First-principles data

Crystal, Space group, Theory, Result
BaBr₉Cs₃Sr₂, "P3̄m1, no. 164", r²SCAN+rVV10, density-of-states mass of conduction electrons 0.41 m_0; effective density of states for electrons at T = 300 K 6.5e+18 cm⁻³; energy separation between the two lowest conduction bands 0.69 eV; effective hole mass 2.6 m_0; mdh* 7.6 m_0; 300 K effective density of valence-band states NV 5.2e+20 cm⁻³
C₂₆H₃₂N₂O₈, "P1̄, no. 2", r²SCAN+rVV10, density-of-states mass of conduction electrons 6.4 m_0; effective density of states for electrons at T = 300 K 4.1e+20 cm⁻³; energy separation between the two lowest conduction bands 0.93 eV; effective hole mass 27 m_0; mdh* 16 m_0; 300 K effective density of valence-band states NV 1.6e+21 cm⁻³
MgMn₃O₈Ti, "P1, no. 1", r²SCAN+U, density-of-states mass of conduction electrons 2.3 m_0; effective density of states for electrons at T = 300 K 8.7e+19 cm⁻³; energy distance to the next-lowest conduction band with the same spin orientation 0.43 eV; effective hole mass 3.6 m_0; mdh* 6.3 m_0; 300 K effective density of valence-band states NV 3.9e+20 cm⁻³
C₈H₈N₂O₂S₄Zn, "P1̄, no. 2", r²SCAN+rVV10, density-of-states mass of conduction electrons 8.2 m_0; effective density of states for electrons at T = 300 K 5.9e+20 cm⁻³; energy separation between the two lowest conduction bands 0.00 eV; effective hole mass 12 m_0; mdh* 13 m_0; 300 K effective density of valence-band states NV 1.2e+21 cm⁻³